We ran r²SCAN with HSE06's shift on a-Al-Y-Hf-O-N (cation ratio Al:Y:Hf = 57:33:10, N/(N+O) = 0.39) (remark: a learned potential made the glass) and found that its calculated Tauc-plot optical bandgap is 4.16 eV and its refractive index (633 nm) is 2.033. We ran r²SCAN with HSE06's shift on a-Ge–As–Se–S (27 at.% Ge, 31 at.% As, 15 at.% Se and 27 at.% S) (remark: a learned potential made the glass; this method failed a lab check: Tauc gap, between like materials) and found that its calculated Tauc-plot optical bandgap is 1.211 eV. We ran r²SCAN with HSE06's shift on amorphous Al31Si16Te53 oxide (remark: a learned potential made the glass) and found that its calculated Tauc-plot optical bandgap is 3.894 eV and its refractive index (633 nm) is 1.904. We ran r²SCAN with HSE06's shift on a-NbTaOx (Nb:Ta = 59:41) (remark: a learned potential made the glass) and found that its calculated Tauc-plot optical bandgap is 4.294 eV and its refractive index (633 nm) is 2.157.